Compound; Symmetry; Functional; Remark; Result
CsAuC2; P4/mmm, no. 123; r²SCAN; -; "energy above hull 314 meV/atom; cohesive energy 4.72 eV/atom; density 4.94 g/cm³; formation energy with spin-orbit coupling 0.116 eV/atom"
C8H4O8Pb2; P-1, no. 2; r²SCAN+rVV10; -; "elastic constant (C45) 9.4 GPa; elastic constant (C46) 10.3 GPa; elastic constant (C56) 1.7 GPa"
Mg2VWO6; P1, no. 1; r²SCAN+U; -; "energy above hull 63 meV/atom; density 5.99 g/cm³"
amorphous 66.1Ta2O5·12.5Bi2O3·21.4TiO2; -; r²SCAN; a learned potential made the glass; static dielectric constant 21.607
ZrTiSnS6; R3, no. 146; LDA; -; volume 20.2 Å³/atom
TiAlB4; Immm, no. 71; r²SCAN; -; states at the Fermi level 0.20 per eV per atom
Ba3RuN3; P63/m, no. 176; r²SCAN; -; "field gradient Vzz (Ba) 10.8 ×10²¹ V/m²; field gradient's asymmetry (Ba) 0.05; quadrupole coupling size (Ba) 61.8 MHz; highest NQR line (Ba) 30.9 MHz; field gradient Vzz (Ru) 2.78 ×10²¹ V/m²; field gradient's asymmetry (Ru) 0.00"
CrIr4CuGa2; P4/mmm, no. 123; r²SCAN; -; "log moment slope with log volume 0.98; hydrostatic bulk modulus 255 GPa"